HfSnSe4 (P2/m) by vdW-DF-cx (remark: doubtful: it includes the strain energy of another functional's geometry) → formation energy referenced to the P3̄m1 phases of SnSe₂ and HfSe₂ 53.10 meV/atom